Computed values

r²SCAN run on Ti₃NSe in Cmcm finished: width of hyperbolic range = 0.00 eV, mean interband ε2 from 800 to 2500 nm = 40
r²SCAN run on Ga₆Ag₂Ca in Immm finished: width of hyperbolic range = 0.00 eV, mean interband ε2 from 800 to 2500 nm = 32
r²SCAN run on Ta₃ScMg₂N₆ in C2/m finished: width of hyperbolic range = 0.90 eV, mean interband ε2 from 800 to 2500 nm = 14
r²SCAN run on RuCoLa₄ in P2₁/c finished: width of hyperbolic range = 0.00 eV, mean interband ε2 from 800 to 2500 nm = 35
r²SCAN run on Al₃CoNb₃Si₂ in P6̄2m finished: width of hyperbolic range = 0.00 eV, mean interband ε2 from 800 to 2500 nm = 39
r²SCAN run on Zn₄MgSc in P6/mmm finished: width of hyperbolic range = 0.00 eV, mean interband ε2 from 800 to 2500 nm = 21
r²SCAN run on Pt₄Pd₂La₂Si in I4/mmm finished: width of hyperbolic range = 0.00 eV, mean interband ε2 from 800 to 2500 nm = 37
r²SCAN run on Ga₉In₃Cu₂ in Immm finished: width of hyperbolic range = 0.00 eV, mean interband ε2 from 800 to 2500 nm = 103
r²SCAN run on InZn₃Sr₂ in Cm finished: width of hyperbolic range = 0.00 eV, mean interband ε2 from 800 to 2500 nm = 39
r²SCAN run on CuPdSrSb₂ in P4/nmm finished: width of hyperbolic range = 0.00 eV, mean interband ε2 from 800 to 2500 nm = 34
r²SCAN run on Sn₃AuPt₄Ba₂ in P4̄m2 finished: width of hyperbolic range = 0.00 eV, mean interband ε2 from 800 to 2500 nm = 31
r²SCAN run on In₅Ag in P4/mmm finished: width of hyperbolic range = 0.00 eV, mean interband ε2 from 800 to 2500 nm = 51
r²SCAN run on ZnAuAg₆Ba₂ in C2/m finished: width of hyperbolic range = 0.00 eV, mean interband ε2 from 800 to 2500 nm = 36
r²SCAN run on Al₁₀Co₂Y in Cmcm finished: width of hyperbolic range = 0.00 eV, mean interband ε2 from 800 to 2500 nm = 50
r²SCAN run on Ga₆HfMg in P4/mmm finished: width of hyperbolic range = 0.00 eV, mean interband ε2 from 800 to 2500 nm = 79
r²SCAN run on AlZn₁₁Ba in C2/m finished: width of hyperbolic range = 0.00 eV, mean interband ε2 from 800 to 2500 nm = 67
r²SCAN run on In₃Ag₂Y₃ in P6̄2m finished: width of hyperbolic range = 0.00 eV, mean interband ε2 from 800 to 2500 nm = 31
r2SCAN+rVV10 run on Bi₂AgGeTe₄ in P2/m finished: width of hyperbolic range = 0.00 eV, mean interband ε2 from 800 to 2500 nm = 28
r²SCAN run on CuAgAuZn3 in P21/m finished: width of hyperbolic range = 0.00 eV, mean interband ε2 from 800 to 2500 nm = 25
r²SCAN run on NbTi₃N in C2/m finished: width of hyperbolic range = 0.00 eV, mean interband ε2 from 800 to 2500 nm = 45
r²SCAN run on AuRh₂Ti₃ in P4/mmm finished: width of hyperbolic range = 0.00 eV, mean interband ε2 from 800 to 2500 nm = 49
r²SCAN run on AlZn₂Cu₆ in C2/m finished: width of hyperbolic range = 0.00 eV, mean interband ε2 from 800 to 2500 nm = 18
r²SCAN run on GaPt₂Sc₄ in R3̄m finished: width of hyperbolic range = 0.00 eV, mean interband ε2 from 800 to 2500 nm = 34
r2SCAN+rVV10 run on SnBi2As3 in I4/mmm finished: width of hyperbolic range = 0.00 eV, mean interband ε2 from 800 to 2500 nm = 136
r²SCAN run on Mo₆W₃NbTa₂ in Immm finished: width of hyperbolic range = 0.00 eV, mean interband ε2 from 800 to 2500 nm = 34
r²SCAN run on Al₃La₂Ge in R3̄m finished: width of hyperbolic range = 0.00 eV, mean interband ε2 from 800 to 2500 nm = 46
r²SCAN run on SnIn₆Mg in P4/mmm finished: width of hyperbolic range = 0.00 eV, mean interband ε2 from 800 to 2500 nm = 82
r²SCAN run on GaAuCu₂ in P4/mmm finished: width of hyperbolic range = 0.00 eV, mean interband ε2 from 800 to 2500 nm = 14
r²SCAN run on NiSc₃Si₂ in Pnma finished: width of hyperbolic range = 0.00 eV, mean interband ε2 from 800 to 2500 nm = 33
r²SCAN run on InAu₃Ba₄ in Pmm2 finished: width of hyperbolic range = 0.00 eV, mean interband ε2 from 800 to 2500 nm = 27
r²SCAN run on Y₆PSe₅ in C2/m finished: width of hyperbolic range = 0.00 eV, mean interband ε2 from 800 to 2500 nm = 30
r²SCAN run on AlTiZrSc in P4/nmm finished: width of hyperbolic range = 0.00 eV, mean interband ε2 from 800 to 2500 nm = 47